Simulation summary

formula & space group & theory & result \\
\hline
BeGeAs$_2$ & I$\bar{4}$2d & PBEsol+D3(BJ) & volume of the conventional unit cell 305.8 Å³; number of formula units Z 4 \\
U$_2$TiO$_6$ & C2/c & r2SCAN & volume of the conventional unit cell 455.0 Å³; number of formula units Z 4; volume per atom 12.64 Å³ \\